Compound  Symmetry  System  Theory  Remark  Result
tetragonal NbCs3O4  I-42m  keeping the Rb3NbO4 lattice  r²SCAN  -  directionally averaged hole effective mass (harmonic mean) 1.961 m_0
tetragonal TaTl2KSe4  I-42m  -  N12  -  directionally averaged hole effective mass (harmonic mean) 0.586 m_0; G_VRH 7.18 GPa; aggregate Young's modulus Y (VRH) 18.99 GPa; elastic stiffness constant C11 46.31 GPa; elastic stiffness constant C12 7.03 GPa; elastic stiffness constant C13 7.54 GPa
cubic TiPbF6  Fm-3m  -  LDA  -  directionally averaged hole effective mass (harmonic mean) 0.643 m_0; G_VRH 20.10 GPa; aggregate Young's modulus Y (VRH) 54.61 GPa; elastic stiffness constant C11 162.1 GPa; elastic stiffness constant C12 15.53 GPa
monoclinic W2InScN6  Pm  -  GGA-PBEsol  -  directionally averaged hole effective mass (harmonic mean) 0.855 m_0; G_VRH 45.14 GPa; aggregate Young's modulus Y (VRH) 119.2 GPa; highest Gamma-point phonon wavenumber of the calculated cell 956.2 cm⁻¹; excess enthalpy over a mechanical mixture of P21/m ScWN3 and P21/m InWN3 21.83 meV per atom; Hill-averaged Poisson ratio 0.320
tetragonal MgLiNaTe2  I-4m2  -  r²SCAN  -  directionally averaged hole effective mass (harmonic mean) 0.594 m_0
tetragonal Sc2Ca2O5  P4/mmm  -  GGA-PBEsol  doubtful  directionally averaged hole effective mass (harmonic mean) 1.120 m_0
trigonal NiSn2F6  P-3  ferromagnetic order  rVV10  -  directionally averaged hole effective mass (harmonic mean) 3.104 m_0; G_VRH 22.58 GPa; aggregate Young's modulus Y (VRH) 57.72 GPa; elastic stiffness constant C11 81.78 GPa; elastic stiffness constant C12 34.22 GPa; elastic stiffness constant C13 25.68 GPa
monoclinic Ti2ZrGeO8  Cm  at 5 GPa  GLLB-SC  doubtful  directionally averaged hole effective mass (harmonic mean) 5.006 m_0
tetragonal B2CSe  I-42d  -  AM05  -  directionally averaged hole effective mass (harmonic mean) 0.343 m_0
monoclinic Nb13LiO33  C2/m  -  GGA-PBEsol  -  directionally averaged hole effective mass (harmonic mean) 7.983 m_0
thortveitite-type In2Ge2O7  C2/m  -  GGA-PBEsol  -  directionally averaged hole effective mass (harmonic mean) 1.269 m_0
tetragonal CdSrRb2As2  P-4m2  -  LDA  doubtful  directionally averaged hole effective mass (harmonic mean) 0.861 m_0
Zn6S2Se3Te  Pm  -  rSCAN  -  directionally averaged hole effective mass (harmonic mean) 0.341 m_0
trigonal Bi2STeF2  P3m1  -  LDA  -  directionally averaged hole effective mass (harmonic mean) 0.560 m_0
rhombohedral ZnYNS  R-3m  -  HLE17  -  directionally averaged hole effective mass (harmonic mean) 1.567 m_0
trigonal LuSc3O6  P3m1  -  r²SCAN  -  directionally averaged hole effective mass (harmonic mean) 0.912 m_0
orthorhombic AgS2TaO7  Cmcm  ε_biax = +1.6% in the (100) plane, all other strains zero  rev-vdW-DF2  -  directionally averaged hole effective mass (harmonic mean) 3.911 m_0; E_strained − E_unstrained 2.459 meV per atom; avg. in-plane stress (+ = tension) 2.201 GPa